DFT results

Task: estimate the r²SCAN result for Ta₂Fe₃Ga [P6₃/mmc].
Answer: sizes of spin moments (with spin-orbit coupling, Ta) 0.20 μB and sizes of spin moments (with spin-orbit coupling, Fe) 2.24 μB

Task: estimate the r2SCAN+U+rVV10 result for Yb2Cu3(TeO3)4Cl4 [P-1].
Answer: sizes of spin moments (with spin-orbit coupling, Yb) 0.86 μB and sizes of spin moments (with spin-orbit coupling, Cu) 0.67 μB

Task: estimate the r2SCAN+rVV10 result for CuInUSe₃ [Cmcm].
Answer: sizes of spin moments (with spin-orbit coupling, U) 1.87 μB

Q: What does r²SCAN give for Ni3Ir2 [R-3m]?
A: The sizes of spin moments (with spin-orbit coupling, Ni) is 0.92 μB, the sizes of spin moments (with spin-orbit coupling, Ir) is 0.43 μB and the net spin moment (with spin-orbit coupling) is 3.42 μB per formula unit.

Q: What does r2SCAN+rVV10 give for Rb3Bi2NpSe6 [C2/m]?
A: The sizes of spin moments (with spin-orbit coupling, Np) is 3.60 μB.

Q: What does r2SCAN+rVV10 give for K₂CrNpTe₄ [P2/m]?
A: The sizes of spin moments (with spin-orbit coupling, Cr) is 3.47 μB, the sizes of spin moments (with spin-orbit coupling, Np) is 3.58 μB and the net spin moment (with spin-orbit coupling) is 6.89 μB per formula unit.

Task: estimate the r²SCAN result for Sc₃ZrBi₂ [P4̄m2].
Answer: sizes of spin moments (with spin-orbit coupling, Zr) 0.51 μB

Task: estimate the r²SCAN result for Li₂Ba₂NpS₅ [C2/m].
Answer: sizes of spin moments (with spin-orbit coupling, Np) 2.77 μB

Task: estimate the r2SCAN+rVV10 result for UBrClF [R3m].
Answer: sizes of spin moments (with spin-orbit coupling, U) 2.38 μB

Q: What does r²SCAN give for KBa₃IrO₆ [R3̄c]?
A: The sizes of spin moments (with spin-orbit coupling, Ir) is 0.73 μB.

Q: What does r²SCAN give for FeRuIr₄ [Pmmm]?
A: The sizes of spin moments (with spin-orbit coupling, Fe) is 3.04 μB and the net spin moment (with spin-orbit coupling) is 2.77 μB per formula unit.

Task: estimate the r²SCAN result for LaYbS3 [Cmcm].
Answer: sizes of spin moments (with spin-orbit coupling, Yb) 0.65 μB

Task: estimate the r²SCAN result for Ac₂MgMnS₅ [Cmc2₁].
Answer: sizes of spin moments (with spin-orbit coupling, Mn) 4.08 μB

Task: estimate the r2SCAN+U result for LuPu₂O₆ [Immm].
Answer: sizes of spin moments (with spin-orbit coupling, Pu) 3.16 μB and net spin moment (with spin-orbit coupling) 6.73 μB per formula unit

Task: estimate the r²SCAN result for TaCoB [Pnma].
Answer: sizes of spin moments (with spin-orbit coupling, Co) 0.25 μB and net spin moment (with spin-orbit coupling) 0.27 μB per formula unit

Task: estimate the r²SCAN result for Pu₂Ir₃Zn [R3̄m].
Answer: sizes of spin moments (with spin-orbit coupling, Pu) 4.36 μB

Q: What does r²SCAN give for Yb3Ga5O12 [Ia-3d]?
A: The sizes of spin moments (with spin-orbit coupling, Yb) is 0.85 μB.

Task: estimate the r2SCAN+rVV10 result for NpHTeI [R3m].
Answer: sizes of spin moments (with spin-orbit coupling, Np) 2.82 μB, sizes of spin moments (with spin-orbit coupling, Te) 0.29 μB and net spin moment (with spin-orbit coupling) 2.93 μB per formula unit

Task: estimate the r²SCAN result for Cs₂CeNp₃O₁₂ [R3̄m].
Answer: sizes of spin moments (with spin-orbit coupling, Np) 0.92 μB and net spin moment (with spin-orbit coupling) 0.95 μB per formula unit

Q: What does r²SCAN give for Ni₃PdPt [C2/m]?
A: The sizes of spin moments (with spin-orbit coupling, Ni) is 0.91 μB, the sizes of spin moments (with spin-orbit coupling, Pd) is 0.23 μB, the sizes of spin moments (with spin-orbit coupling, Pt) is 0.32 μB and the net spin moment (with spin-orbit coupling) is 3.04 μB per formula unit.

Task: estimate the r²SCAN result for MnRu₂Ir₅ [I4/mmm].
Answer: sizes of spin moments (with spin-orbit coupling, Mn) 3.48 μB, sizes of spin moments (with spin-orbit coupling, Ru) 0.13 μB and net spin moment (with spin-orbit coupling) 2.80 μB per formula unit

Q: What does r²SCAN give for NiPt [R3̄m]?
A: The sizes of spin moments (with spin-orbit coupling, Ni) is 1.00 μB, the sizes of spin moments (with spin-orbit coupling, Pt) is 0.21 μB and the net spin moment (with spin-orbit coupling) is 1.11 μB per formula unit.

Q: What does r²SCAN give for Sc4Ni2PtZn [R-3m]?
A: The sizes of spin moments (with spin-orbit coupling, Ni) is 0.36 μB.

Task: estimate the r²SCAN result for CaAl₃AmO₇ [P2₁].
Answer: sizes of spin moments (with spin-orbit coupling, Am) 5.29 μB and net spin moment (with spin-orbit coupling) 5.84 μB per formula unit